## Fe6Pd5Pt (Immm)
r²SCAN results
remark: metallic, and in good metals electrons carry most of the heat
ratio of bulk modulus to shear modulus: 2.44
longitudinal sound velocity: 5.17 km s⁻¹
sound velocity vT (shear mode): 2.66 km s⁻¹
mean sound velocity vm: 2.98 km s⁻¹
Debye characteristic temperature: 371 K
lower limit of lattice thermal conductivity: 1.0 W/(m·K)

## Cu₂OSe (Cmcm)
r²SCAN results
remark: metallic, and in good metals electrons carry most of the heat
ratio of bulk modulus to shear modulus: 5.66
longitudinal sound velocity: 4.25 km s⁻¹
sound velocity vT (shear mode): 1.61 km s⁻¹
mean sound velocity vm: 1.82 km s⁻¹
Debye characteristic temperature: 226 K
lower limit of lattice thermal conductivity: 0.72 W/(m·K)

## Y4Ni2GaGe4 (C2/m)
r²SCAN results
remark: metallic, and in good metals electrons carry most of the heat
ratio of bulk modulus to shear modulus: 1.61
longitudinal sound velocity: 5.20 km s⁻¹
sound velocity vT (shear mode): 3.03 km s⁻¹
mean sound velocity vm: 3.36 km s⁻¹
Debye characteristic temperature: 373 K
lower limit of lattice thermal conductivity: 0.87 W/(m·K)

## NbAl10 (Fd-3m)
r²SCAN results
remark: metallic, and in good metals electrons carry most of the heat
ratio of bulk modulus to shear modulus: 2.16
longitudinal sound velocity: 6.99 km s⁻¹
sound velocity vT (shear mode): 3.74 km s⁻¹
mean sound velocity vm: 4.18 km s⁻¹
Debye characteristic temperature: 477 K
lower limit of lattice thermal conductivity: 1.2 W/(m·K)